First-principles data

Q: What does AM05 give for orthorhombic Ta2ZrTiN4 (Pmm2)?
A: The cell volume is 83.84 Å³ and the number of formula units Z is 1.

Q: What does rev-vdW-DF2 give for rhombohedral Hf2CN (R-3m)?
A: The cell volume (hexagonal axes, 12 atoms) is 142.3 Å³.

Task: estimate the r2SCAN meta-GGA result for orthorhombic AlAu3Mg2Gd3 (Amm2).
Answer: cell volume 404.1 Å³ and number of atoms in the cell 18

Task: estimate the MACE-MPA-0 (machine-learned potential) result for Cr2Co2C (R-3m).
Answer: cell volume (hexagonal axes, Z = 3) 152.6 Å³